First-principles data

Ir3 La2 Rh1 Sn4 (P-4m2)
functional: r2SCAN meta-GGA
average interband contribution to Im(ε) in the 800–2500 nm range: 37

Co5 Zn4 (I4/mmm)
functional: r2SCAN meta-GGA
average interband contribution to Im(ε) in the 800–2500 nm range: 29

Au1 La1 Si3 Y1 (Fmmm)
functional: r2SCAN meta-GGA
average interband contribution to Im(ε) in the 800–2500 nm range: 21

Ba1 Ga1 Ge2 Mg1 (I-4m2)
functional: r2SCAN meta-GGA
average interband contribution to Im(ε) in the 800–2500 nm range: 17

Cu1 La1 Sb2 (P4/nmm)
functional: r²SCAN+rVV10
average interband contribution to Im(ε) in the 800–2500 nm range: 15

Mg1 Sb5 Sc4 (Immm)
functional: r²SCAN+rVV10
average interband contribution to Im(ε) in the 800–2500 nm range: 16

Eu1 Ge1 K1 S4 (P21)
functional: r²SCAN+rVV10
average interband contribution to Im(ε) in the 800–2500 nm range: 3.1

L10 CoPt (P4/mmm)
functional: r2SCAN meta-GGA
average interband contribution to Im(ε) in the 800–2500 nm range: 33